compound; space group; method; remark; magnetic moment per formula unit [μB]
YbB6; Pm-3m, cubic; HSE06+D3; -; 0.00
KCuZrTe3; P21/m; r2SCAN+rVV10; -; 0.00
LiLa2MnO6; R-3; r2SCAN+U; -; 2.0
MgAgCoF6; P-31c, trigonal; DFT (r2SCAN); -; 0.00
Hf2TiVO8; Pm, monoclinic; DFT-PBE; another spin order may be lower; 1.00
K2SnTe3; C2/m, monoclinic; DFT (r2SCAN); -; 0.00
PuPb; Cmmm; DFT-PBEsol; another spin order may be lower; 5.87
L12 Co3Pd; -; DFT-PBEsol; -; 5.42
Ni7Cu3; C2/m, monoclinic; DFT (r2SCAN); -; 3.93
Sr3Co2O6; Imm2; r2SCAN+U; -; 0.00
Mg5Rh2Pd; P4mm; DFT (r2SCAN); -; 0.00
B2 TiFe; -; DFT (r2SCAN); -; 0.00